First-principles data

Compound	Symmetry	Theory	Result
Pt14CrZr	P4/mmm	r2SCAN	states at Fermi level with spin-orbit coupling 1.09 per eV per atom; cohesive energy with spin-orbit coupling 5.42 eV/atom
VMn2Te4	C2/m	r2SCAN	states at Fermi level with spin-orbit coupling 0.40 per eV per atom
Ti4GaC2Bi	P-6m2	r2SCAN	states at Fermi level with spin-orbit coupling 0.39 per eV per atom
SnGa8In3	P3m1	r2SCAN	states at Fermi level with spin-orbit coupling 0.38 per eV per atom
ScIrAl5	P4/mmm	r2SCAN	states at Fermi level with spin-orbit coupling 0.27 per eV per atom; cohesive energy with spin-orbit coupling 4.73 eV/atom
ScY5Sb6	C2/m	r2SCAN+rVV10	states at Fermi level with spin-orbit coupling 0.12 per eV per atom
CuBa2PoO6	Fm-3m	r2SCAN	states at Fermi level with spin-orbit coupling 0.07 per eV per atom
BiPd8Te2	Cm	r2SCAN	states at Fermi level with spin-orbit coupling 0.47 per eV per atom
PdNiLaSbAs	P4/nmm	r2SCAN	states at Fermi level with spin-orbit coupling 0.39 per eV per atom
Sn3Pt2IrY3	P-62m	r2SCAN	states at Fermi level with spin-orbit coupling 0.42 per eV per atom
La5Ge2Bi	I4/mcm	r2SCAN	states at Fermi level with spin-orbit coupling 0.77 per eV per atom
Ta2Se3S	P-6m2	r2SCAN+rVV10	states at Fermi level with spin-orbit coupling 0.50 per eV per atom
Bi2Sc4AsP	P2/m	r2SCAN	states at Fermi level with spin-orbit coupling 0.24 per eV per atom
Al8Mo2W	C2/m	r2SCAN	states at Fermi level with spin-orbit coupling 0.05 per eV per atom
ZnAu4Y2Si3	P-4m2	r2SCAN	states at Fermi level with spin-orbit coupling 0.28 per eV per atom
La2RhIr3Sb4	P-4m2	r2SCAN	states at Fermi level with spin-orbit coupling 0.60 per eV per atom